Simulation summary

Crystal, Space group, Case, Functional, Seebeck coefficient α for a doping density of 1e+18/cm³ at 600 K [μV/K], Seebeck coefficient α for a doping density of 1e+19/cm³ at 600 K [μV/K], Seebeck coefficient α for a doping density of 1e+20/cm³ at 600 K [μV/K], Seebeck coefficient α for a doping density of 1e+21/cm³ at 600 K [μV/K]
tetragonal AgAl₃As₂Se₂, P4̄m2, p-type conduction, r2SCAN + spin-orbit coupling, 712, 514, 320, 142